DFT results

Within PBEsol, intermetallic Nb3Pd2 (space group I4/mmm) is found to have a volume of the conventional unit cell (10 atoms) of 161.2 Å³.